Calculated properties

formula; functional; calculated band gap Eg of In₀.₅Ga₀.₅As₀.₇₅Sb₀.₂₅ [eV]
InAs0.6875Sb0.3125/In0.5Ga0.5As0.75Sb0.25 on GaSb(001); HSE06 with spin–orbit coupling; 0.165